Computed values

[r2SCAN] MgRh3In2 in #164: ⟨V_Bader⟩(Mg) = 5.3 Å³, ⟨V_Bader⟩(Rh) = 19.8 Å³, ⟨V_Bader⟩(In) = 15.3 Å³
[r2SCAN] CaIr3Sn7 in R-3c: D(EF) with spin-orbit interaction = 0.25 per eV per atom
[HSE06 + spin-orbit coupling] RhAsSe in #198, n-type carriers: Seebeck coefficient S at T = 900 K and doping concentration 1e+18 cm⁻³ = -796 μV K⁻¹, Seebeck coefficient S at T = 900 K and doping concentration 1e+19 cm⁻³ = -605 μV K⁻¹, Seebeck coefficient S at T = 900 K and doping concentration 1e+20 cm⁻³ = -408 μV K⁻¹, Seebeck coefficient S at T = 900 K and doping concentration 1e+21 cm⁻³ = -219 μV K⁻¹
[r²SCAN+rVV10 with HSE06 band edges] NiCl2(0001)/BeO(10-10): barrier height for holes going from NiCl2 to BeO = 0.263 eV, barrier height for electrons going from BeO to NiCl2 = -5.10 eV
[r2SCAN] Ni4Cu5Sn3 in #156, under biaxial strain of -0.5% in the (11-20) plane: calculated bandgap energy = 0.00 eV
[r2SCAN] Li2HfSe2S in #71: energy above the convex hull = 32 meV atom⁻¹, cohesive energy (E_coh) = 4.49 eV/atom, density = 5.44 g/cm³, formation enthalpy with spin-orbit coupling = -1.566 eV/atom
[r²SCAN+U] CrHfTaO6 in #102, calculated at 600 K: intragrain lattice thermal conductivity along a for a grain size of 100 nm = 3.9 W m⁻¹ K⁻¹, b-axis lattice thermal conductivity of a single 100 nm grain = 3.9 W m⁻¹ K⁻¹, lattice thermal conductivity along the c axis within a single 100 nm grain = 3.7 W m⁻¹ K⁻¹
[r²SCAN+rVV10] Sb2S3(100) covered by Nb5Se4(100) (remark: this method failed a lab check: work of separation): interface separation energy = 0.15 J/m2
[r2SCAN] Zr2Ni6Si in #12: bulk elastic modulus = 199 GPa
[r2SCAN] MnCo2PtN in #123: shear modulus = 99.9 GPa, Young's modulus = 259 GPa, transverse contraction ratio = 0.29, density = 11.2 g/cm³, bulk modulus (K) = 209 GPa, AU = 0.10
[r2SCAN] PdCrGeO6 in #102: absolute value of eQV_zz/h at the germanium nucleus = 11.3 MHz, highest zero-field quadrupole resonance frequency of the Ge nuclei = 1.73 MHz
[r2SCAN] TiV3N4 in #221, cobalt dissolved at low concentration (remark: it replaces V; with a chemical potential of -1.68 eV for the replaced atom): heat of solution with respect to the pure elemental solute = 1.00 eV
[PBE0] Ba4Ge3S9Cl2 in #173: unit-cell edge length a = 9.925 Å, c = 12.180 Å [measured: a = 9.82, c = 12.054 Å (hexagonal)]
[r2SCAN] nickel aluminate (NiAl2O4) in #141 (remark: doubtful: the run may have ended in a false, metastable or unconverged electronic or spin state): near-Fermi-level density of states (DOS, window half-width ≈ 0.4 eV) = 0.328 states/eV per atom
[r²SCAN+rVV10 with HSE06 band edges] Cd3Te2Se in #9, Se-on-Cd antisite (Se_Cd), 4a position (0.0, 0.24, 0.52), optimal growth conditions for forming this defect (remark: further charges may be stable): formation energy (EF = Eg/2) = 1.93 eV
[r2SCAN] Na2InSbIBr5 in #1: unit-cell edge length a = 7.494 Å, lattice constant b = 7.546 Å, c = 8.135 Å, density = 3.870 g/cm³, nearest-neighbor distance averaged over all atoms = 2.906 Å
[r2SCAN] Fe5Co4Ni in #83: average volume per atom = 11.5 Å³ per atom
[mBEEF] HfSnS4 in P2/m (remark: doubtful: it includes the strain energy of another functional's geometry): alloy formation enthalpy from the P-3m1 parent compounds HfS2 and SnS2 = 56.32 meV atom⁻¹
[HSE06] MgTe in P42/mnm: ε_inf = 4.78, refractive index = 2.19, optical birefringence = 0.000, reflectance in the transparent region below the gap = 0.139, electronic polarizability = 9.25 Å³ per formula unit
[r²SCAN+rVV10] Lu2CCl2 in R-3m: bulk elastic modulus = 46 GPa
[r²SCAN+U] barium nickel tantalate (Ba3NiTa2O9) in #164, calculated at 600 K: 3rd-order/2nd-order force ratio in percent for thermal displacements with classical statistics = 20, percentage of the inverse lifetime of heat-carrying phonons due to four-phonon collisions = 11, off-diagonal contribution to lattice thermal conductivity in percent = 17
[PBE0] monoclinic hafnium oxide in #14, Y-Cu pair (Y_Hf–Cu_i): (2+/1+) CTL above the VBM = 1.23 eV, (1+/0) CTL above the VBM = 3.06 eV, (0/2−) CTL above the VBM = 5.42 eV
[r²SCAN+rVV10] ZnSnAs2(101) covered by WSe2(0001): interface separation energy = 0.21 J/m2, shortest nearest-neighbour distance across the interface = 3.17 Å, interfacial dipole shift = -0.07 eV
[r2SCAN] zinc aluminum selenide (ZnAl2Se4) in #112: formation enthalpy = -0.90 eV/atom
[r²SCAN+rVV10] BeSb2 in C2/c: ⟨q_Bader⟩(Be) = 1.46 e, ⟨q_Bader⟩(Sb) = -0.73 e
[r2SCAN] ScPd5Au6 in #71: Re(ε) at 633 nm = -4.6, ε″(633 nm) = 20
[r2SCAN] Sr2CuO2(CO3) in I-42m: me* = 0.94 m_e
[r2SCAN] Co2Ni2Cu5C in P3m1 (remark: the magnetic order is undecided): net magnetic moment μ = 0.51 Bohr magnetons per atom
[r²SCAN+rVV10] LaRh2(100) covered by ZrSiS(001): interface separation energy = 1.84 J/m2, shortest nearest-neighbour distance across the interface = 2.32 Å, work function difference (ZrSiS minus LaRh2) = 0.86 eV
[r²SCAN+rVV10] LiV2Mo2O8(AsO4) in #14, (001) surface: surface IP = 4.35 eV
[r²SCAN+rVV10] Ba3CeSe7 in #44: mh* along b = 1.4 m_e, hole eff. mass (a direction) = 1.8 m_e, hole effective mass along c = 18 m_e
[r2SCAN] Sc2Hf2Rh3 in #166: absolute value of eQV_zz/h at the hafnium nucleus = 1317 MHz, highest zero-field quadrupole resonance frequency of the Hf nuclei = 282 MHz